Task: estimate the HSE06 result for a missing tungsten atom (v_W) in La6O12W (R-3).
Answer: transition level ε(3−/2−) measured from the VBM 2.02 eV and transition level ε(3−/2−) measured down from the CBM 2.55 eV

Q: What does HSE06 give for a sulfur–titanium defect pair (S_O–Ti_Hf) in monoclinic HfO2 (P21/c)?
A: The transition level ε(2+/4+) measured from the VBM is 1.87 eV, the transition level ε(2+/4+) measured down from the CBM is 3.81 eV, the transition level ε(0/2+) measured from the VBM is 2.02 eV, the transition level ε(0/2+) measured down from the CBM is 3.67 eV, the transition level ε(−/0) measured from the VBM is 3.82 eV and the transition level ε(−/0) measured down from the CBM is 1.87 eV.

Q: What does HSE06 give for a chlorine atom occupying an oxygen lattice site (Cl_O) in thoreaulite (O6SnTa2) (at (0.07, 0.08, 0.59), Wyckoff 8f) (remark: further charges may be stable)?
A: The transition level ε(−/+) measured from the VBM is 2.59 eV and the transition level ε(−/+) measured down from the CBM is 0.44 eV.

Q: What does r²SCAN give for a nitrogen–vacancy defect pair (N_O–v_O) in monoclinic O2Zr (P21/c) (remark: at or just beyond a band edge in HSE06)?
A: The transition level ε(2−/−) measured from the VBM is 4.38 eV.